{"formula": "V₃Mo₂Cr₄", "sg": "#164", "xc": "DFT (r2SCAN)", "cell volume [Å³]": 115.8, "number of atoms in the cell": 9}
{"formula": "Cs₂Sn₂Br₅I", "sg": "#38", "xc": "hybrid DFT (HSE06)", "conventional cell volume [Å³]": 838.9, "number of formula units Z": 2}